Computed values

ZrSe$_{3}$ (zirconium triselenide) (No. 11), (001)-plane biaxial strain: -3%
functional: rVV10
lowest zone-center optical phonon frequency (negative if imaginary): 33.45 cm-1